DFT results

[r2SCAN] SnZnSb2 [#8]: computed band gap = 0.00 eV; vs measured: SnZnSb2 (phase not stated): band gap = 0.4 eV (298 K)
[r2SCAN] Zn5AuBa2 [#63]: plasma energy = 2.94 eV, √⟨v_F²⟩ = 3.90 ×10⁵ m/s, bulk resistivity × electron mean free path = 24.3 ×10⁻¹⁶ Ω m², ħω_p,min = 2.22 eV, largest principal value of ωp = 3.51 eV, resistivity–mean free path product along the best axis = 17.9 ×10⁻¹⁶ Ω m²
[r2SCAN+rVV10] Co(0001) on tetragonal zirconia-structured ZrO2(001): interface distance d_int = 1.60 Å
[r2SCAN] MoEuO4F [#14]: formation energy = -2.81 eV per atom
[r2SCAN+rVV10] Ca(111) on V2C(110): ideal work of separation (W_sep) = 2.17 J m-2, work of adhesion (lesser of the work of separation and twice the metal surface energy) = 1.12 J m-2, equilibrium contact angle = 0 deg, interface distance d_int = 1.92 Å
[PBEsol] Al4Co3Rh [#123]: lowest optical phonon frequency at Γ (imaginary shown as negative) = 117.3 cm-1
[r2SCAN+SOC] Co2ScP2 [#129]: magnetocrystalline anisotropy energy per unit volume = -0.23 MJ/m³, magnetocrystalline anisotropy (MCA) = -0.093 meV per magnetic atom, spin contribution to the magnetization = 0.10 T
[r2SCAN] AuCuSe2S2 [#11]: bulk modulus B0 = 43 GPa
[r2SCAN] SnSrO3 [#15]: conduction-band effective mass = 0.41 m0
[DD-RSH-CAM] Ti2O9P2 [#2], point defect F_O, site 2i at 0.25 1.0 0.11 (remark: further charges may be stable): (+1/0) defect level above the top of the valence band = 4.49 eV
[PBEsol] NiPd3Fe2 [#12]: minimum interatomic distance = 2.597 Å
[r2SCAN+U] CrCuAsO6 [#102]: bulk modulus B0 = 226 GPa
[r2SCAN] Au2Ag2Cu3 [#12]: bulk modulus B0 = 135 GPa
[WC] Ga5N2Sb3 [#8]: DOS near EF (about ±0.2 eV) = 0.100 states/eV per atom
[r2SCAN+SOC] In2Cu2Te3S [#5], mobile electrons (remark: The undoped crystal's own electrons and holes change the coefficient by 10 μV/K or more up to 10¹⁸ per cm³ at 600 K and up to 10¹⁹ at 900 K, and the second set's often at heavier doping and lower temperature too. Those values hang on the gap, and on giving electrons and holes the same relaxation time. r2SCAN usually makes a gap too narrow. HSE06 gives these bands a gap of 0.85 eV): thermoelectric power (TEP) at 600 K with doping of 1e+18 per cubic centimetre = -248 μV/K, thermoelectric power (TEP) at 600 K with doping of 1e+19 per cubic centimetre = -130 μV/K, thermoelectric power (TEP) at 600 K with doping of 1e+20 per cubic centimetre = -100 μV/K
[r2SCAN shifted to the HSE06 gap] ReCa2Na2O6 [#12]: computed E_onset − Eg = 0.24 eV, photon energy hν at the 10 per micron onset of direct absorption = 1.84 eV, absorption coefficient at 589 nm from direct transitions = 0.26 per μm, ideal solar cell efficiency for a 0.5 μm thick absorber with direct absorption only = 14.0 %